Computed values

## LaMn$_2$Ni$_3$ (Cmmm, orthorhombic)
r²SCAN results
current spin polarization P (maximized over direction): 28 %
maximal altermagnetic spin-splitting energy: 1.14 eV
mean altermagnetic band splitting: 0.111 eV
stabilization energy of the best altermagnetic state over the best non-altermagnetic state: 0.0 meV per magnetic atom

## Sr$_2$CrO$_5$ (C2/m, monoclinic)
r2SCAN+U results
remark: not an altermagnet
current spin polarization P (maximized over direction): 0.00 %
maximal altermagnetic spin-splitting energy: 0.00 eV
mean altermagnetic band splitting: 0.000 eV